Calculated properties

Task: estimate the r2SCAN result for pyrope (Mg3Al2Si3O12).
Answer: max. phonon frequency 1069 1/cm, phonon band centre 484 1/cm, first-moment Debye temperature 928 K, largest phonon band gap 147 1/cm, ZPE 90.0 meV/atom and mass-specific isochoric heat capacity at 298 K 0.807 kJ/(kg K)
Measurements on it find a Debye temperature of 788 K (298 K, from elastic constants).